Computed values

1. Pt15OsB16 (Cm): DFT-r2SCAN volume of the conventional unit cell 741.8 Å³, number of atoms in the cell 64
2. SiGe (Cmc21): DFT-PBEsol conventional cell volume 171.7 Å³, number of atoms in the cell 8
3. wurtzite MgO (P63mc): DFT-r2SCAN unit cell volume 47.16 Å³, number of formula units Z 2
4. AlPtSi (F-43m): DFT-r2SCAN unit cell volume 194.6 Å³, number of formula units Z 4, volume per atom 16.22 Å³
5. Zn3HgS3Te (P3m1): DFT-r2SCAN conventional cell volume 186.6 Å³, number of formula units Z 1
6. molybdenum diphosphide (C2/m): DFT-PBEsol volume of the unit cell 171.5 Å³, number of atoms in the cell 12, volume per atom 14.29 Å³
7. Ca3BaS4 (P4/mmm): MS0 cell volume V (8 atoms) 210.0 Å³
8. AlIn5As4P2 (P1): DFT-r2SCAN unit cell volume (Z = 1) 318.0 Å³